ScAsO3 [R3m] by r²SCAN+rVV10 => density 3.89 g/cm³, cohesive energy 5.74 eV/atom
Li2BiInS4 [P2/m] by r²SCAN => density 4.79 g/cm³, energy above competing phases 37 meV/atom, cohesive energy 3.41 eV/atom